Simulation summary

r²SCAN gives orthorhombic AgGa2GeSr [Imm2, No. 44] a L* of 80, a CIELAB a* of -5, a CIE b* of -1 and a CIE 1976 a,b chroma of 5.
r²SCAN gives hexagonal CuGeTm [P63/mmc, No. 194] a L* of 79, a CIELAB a* of 1, a CIE b* of 17 and a CIE 1976 a,b chroma of 17.
r²SCAN gives Y6P2TeSe3 [C2/m] a L* of 47, a CIELAB a* of 26, a CIE b* of -5 and a CIE 1976 a,b chroma of 27.
r²SCAN predicts that hexagonal BaCaSn [P-62m, No. 189] has a L* of 75, a CIELAB a* of 1, a CIE b* of 9 and a CIE 1976 a,b chroma of 9.
r²SCAN predicts that tetragonal Hf2Ni2Sn [P4/mbm, No. 127] has a L* of 78, a CIELAB a* of 0.00, a CIE b* of 3 and a CIE 1976 a,b chroma of 3.
r²SCAN gives TiTaMo4 [Cmmm] a L* of 80, a CIELAB a* of 1, a CIE b* of -2 and a CIE 1976 a,b chroma of 2.
r²SCAN predicts that Ti3Ta2NbC6 [C2/m] has a L* of 64, a CIELAB a* of 2, a CIE b* of -9 and a CIE 1976 a,b chroma of 9.
r²SCAN gives hexagonal MgNi3Si2 [P63/mmc, No. 194] a L* of 77, a CIELAB a* of 1, a CIE b* of 3 and a CIE 1976 a,b chroma of 3.
r²SCAN gives rhombohedral Cu7Y2 [R-3m, No. 166] a L* of 82, a CIELAB a* of 3, a CIE b* of 9 and a CIE 1976 a,b chroma of 9.
r²SCAN gives CsCl-type AgLa a L* of 78, a CIELAB a* of -9, a CIE b* of 8 and a CIE 1976 a,b chroma of 12.
r²SCAN predicts that tetragonal AuGe2Hf [P4/nmm, No. 129] has a L* of 80, a CIELAB a* of 2, a CIE b* of -1 and a CIE 1976 a,b chroma of 2.
r²SCAN gives tetragonal CuRh5Ti4 [P4/mmm, No. 123] a L* of 76, a CIELAB a* of 1, a CIE b* of -2 and a CIE 1976 a,b chroma of 2.
r²SCAN gives Ag2Au2Zn3 [C2/m] a L* of 90, a CIELAB a* of 0.00, a CIE b* of 2 and a CIE 1976 a,b chroma of 2.
r²SCAN gives trigonal La3Ni2P4Ru2 [P-3m1, No. 164] a L* of 71, a CIELAB a* of -1, a CIE b* of -1 and a CIE 1976 a,b chroma of 1.
r²SCAN gives Y5CuGa4 [P4/mmm] a L* of 81, a CIELAB a* of 1, a CIE b* of -1 and a CIE 1976 a,b chroma of 2.
r²SCAN gives monoclinic Al3Ba2Ga2 [C2/m, No. 12] a L* of 77, a CIELAB a* of 0.00, a CIE b* of -2 and a CIE 1976 a,b chroma of 2.
r²SCAN gives tetragonal AuGa2Ti [P4/mmm, No. 123] a L* of 76, a CIELAB a* of -1, a CIE b* of 2 and a CIE 1976 a,b chroma of 2.
r²SCAN gives orthorhombic Ge2Ni3 [Pmma, No. 51] a L* of 77, a CIELAB a* of 1, a CIE b* of 11 and a CIE 1976 a,b chroma of 11.
r²SCAN predicts that tetragonal HfIn [P4/mmm, No. 123] has a L* of 75, a CIELAB a* of 0.00, a CIE b* of 3 and a CIE 1976 a,b chroma of 3.
r²SCAN+rVV10 gives monoclinic PdRbSe [C2/m, No. 12] a L* of 55, a CIELAB a* of 15, a CIE b* of 19 and a CIE 1976 a,b chroma of 24.
r²SCAN gives cubic HPaRu3 [Pm-3m, No. 221] a L* of 79, a CIELAB a* of 0.00, a CIE b* of 10 and a CIE 1976 a,b chroma of 10.
r²SCAN predicts that Y2Fe3Ru [P63/mmc] has a L* of 79, a CIELAB a* of 0.00, a CIE b* of 2 and a CIE 1976 a,b chroma of 2.
r²SCAN predicts that rhombohedral PdSe [R3m, No. 160] has a L* of 81, a CIELAB a* of 0.00, a CIE b* of 2 and a CIE 1976 a,b chroma of 2.
r²SCAN predicts that ScPtGa2 [Cmcm] has a L* of 77, a CIELAB a* of 2, a CIE b* of 2 and a CIE 1976 a,b chroma of 3.